First-principles data

* SRO (space group No. 20): r²SCAN nearest-neighbour Ru–O distance 1.96 Å, nearest-neighbour Sr–O distance 2.48 Å
* Zr3Ni3Zn (space group No. 63): r²SCAN plasma frequency ωp 3.09 eV, √⟨v_F²⟩ 2.56 ×10⁵ m/s, electrical resistivity times electron MFP 14.6 ×10⁻¹⁶ Ω m², plasma frequency along the direction where it is lowest 2.11 eV, largest principal plasma frequency 4.38 eV, ρ × λ (best axis) 8.09 ×10⁻¹⁶ Ω m²
* NbN(100) (Fm-3m) deposited on PrOCl(001) (P4/nmm): r2SCAN+rVV10 (remark: this method failed a lab check: work of separation) work of separation W_sep 0.400 J m⁻²
* ordered ZnTe0.5Se0.5 (space group No. 156), (10-10) surface, top layer ZnTe, then ZnSe, from the bulk band edges: r2SCAN+rVV10 E_vac − E_CBM 4.3 eV
* Ga2S2Te (space group I41md): r2SCAN+D3(BJ)-ATM (remark: doubtful: it includes the strain energy of another functional's geometry) formation energy per atom -0.7 eV atom⁻¹
* RuCu3Al6 (space group No. 156): GGA-PBEsol frequency of the lowest Γ-point optical mode (negative values denote imaginary frequencies) 88.63 cm-1
* Be4B6O12S (space group No. 217): r2SCAN shifted to the HSE06 gap static refractive index n(0) 1.73, electronic dielectric constant 3.00, refractive index at 589 nm 1.74, Abbe value 80, energy at which direct absorption first reaches 1 per micrometre 9.09 eV, calculated blueshift of the absorption onset from the bandgap 0.00 eV
* Tl2AgScCl6 (space group No. 148): HSE calculated energy gap 4.6 eV
* DyMoO4Br (space group No. 2): r²SCAN second-order elastic constant C44 11.9 GPa, second-order elastic constant C55 29.2 GPa, second-order elastic constant C66 13.5 GPa, second-order elastic constant C14 -8.9 GPa, second-order elastic constant C15 10.1 GPa, second-order elastic constant C16 11.9 GPa
* Ba5Bi6O18 (space group P321): r²SCAN spectral width of the transparent region above the lowest plasmon frequency 0.50 eV, hyperbolic bandwidth 0.00 eV, chroma in the L*a*b* color space 15, L* 36, CIELAB a* -9, b* value -12
* K3CaZn2F9 (space group P-3m1): r²SCAN calculated direct band gap 5.53 eV
* Cu2SnTe3(101) (Imm2) deposited on Rb2PtC2(10-10) (P-3m1): r2SCAN+rVV10 (remark: this method failed a lab check: work of separation) work of separation W_sep 0.40 J m⁻²